Computed values

the study of a defect in HSE06 (with r2SCAN's lattice and size correction) gives the point defect Th_Ca in calcium molybdenum oxide (Ca3MoO6) (R-3) an EC − ED (HSE06) of 0.80 eV and a distance of the deepest charge transition level from the closer band edge, calculated with HSE06 of 1.09 eV.

the study of a defect in HSE06 (with r2SCAN+rVV10's lattice and size correction) predicts that the point defect H_i in W2SeS3 (Pnma) has an EC − ED (HSE06) of 0.39 eV, an acceptor transition level of the defect above the valence band maximum (HSE06) of 1.30 eV, a distance of the deepest charge transition level from the closer band edge, calculated with HSE06 of 0.39 eV and a HSE06 defect formation energy of interstitial hydrogen in the +1 charge state (Fermi level at the VBM, H2 gas reservoir) of 1.43 eV.

the study of a defect in HSE06 (with r2SCAN's lattice and size correction) gives the point defect Ti_i in thulium titanium oxide (Tm2TiO5) (Pnma) (remark: 4f levels left out) an EC − ED (HSE06) of 0.49 eV and a distance of the deepest charge transition level from the closer band edge, calculated with HSE06 of 2.39 eV.